{"formula": "C10H8N2O", "sg": "P-1, No. 2", "xc": "r2SCAN+rVV10", "elastic constant C45 [GPa]": 1.4, "elastic constant C46 [GPa]": -0.5, "elastic constant C56 [GPa]": -0.4}